monoclinic Sc₃O₃N (space group P2₁/m) was studied in r2SCAN shifted to the HSE06 gap, where its static index of refraction (electronic only) equals 2.25, its high-frequency dielectric constant equals 5.08, its index of refraction at 589 nm equals 2.34, its long-wavelength Δn equals 0.104, its birefringence value (Δn) at λ = 589 nm equals 0.143 and its direct absorption onset at α = 1 μm⁻¹ equals 3.16 eV.

Pb4CdSe5 (space group R-3m) was studied in PET-MAD-S 1.6 (machine-learned potential), where its isotropic shear modulus μ (Hill approximation) equals 19.77 GPa, its VRH-averaged elastic modulus E equals 52.51 GPa, its elastic stiffness c11 equals 72.69 GPa, its elastic stiffness c12 equals 39.67 GPa, its elastic stiffness c13 equals 39.99 GPa and its elastic stiffness c33 equals 72.98 GPa.

Within PBEsol, hexagonal LuAgO₂ (space group P6₃/mmc) (+1.12% shear, axes [0001] and [11̄00]) (remark: doubtful) is found to have a direction-averaged hole mass mh (harmonic mean) of 1.255 m_0.

Within r²SCAN, orthorhombic MgNi₅B₂ (space group Immm) is found to have an average QTAIM atomic volume of Mg of 5.7 Å3, an average QTAIM atomic volume of Ni of 12.1 Å3 and an average QTAIM atomic volume of B of 8.4 Å3.

hexagonal LaZnAl₁₁O₁₉ (space group P6₃mc) was studied in r²SCAN, where its Vzz(La) equals -11.2 ×10²¹ V/m², its electric field gradient asymmetry η at the lanthanum nucleus equals 0.00, its magnitude of e²qQ/h at the La site equals 55.7 MHz, its highest pure quadrupole resonance frequency of lanthanum equals 11.9 MHz, its Vzz(Zn) equals 1.23 ×10²¹ V/m² and its electric field gradient asymmetry η at the zinc nucleus equals 0.00.

Within r²SCAN, tetragonal ZrCo₂Ge₂ (space group I4/mmm) is found to have a nearest-neighbour bond length d(Co–Ge) of 2.29 angstrom and a nearest-neighbour bond length d(Zr–Ge) of 2.98 angstrom.

Within r²SCAN, tetragonal Ca₂CuFeO₃S (space group P4/nmm) is found to have a magnetic moment of 0.00 μB per atom.

tetragonal Ac₃BeN₃ (space group P4/mmm) was studied in r²SCAN, where its magnetic moment equals 0.00 μB per atom.

Within optB88-vdW, tetragonal MoAu₂Ag (space group P4/mmm) is found to have a density of states N(E) averaged over approximately EF ± 0.2 eV of 0.598 states/eV per atom and an avg. Fermi velocity vF of 4.994 10⁵ m/s.

hexagonal Ti₂CdC (space group P6₃/mmc) was studied in HSE06, where its theoretical VBM–CBM gap equals 0.00 eV.

Sc4Ru2Zn (space group R-3m) was studied in r²SCAN, where its colour parameter L* equals 79, its a* value equals 1, its CIELAB b* equals 5 and its chroma C* equals 5.

orthorhombic Mg₆Sn₃Bi (space group Cmc2₁) was studied in r²SCAN, where its mean atomic volume equals 26.8 A^3/atom.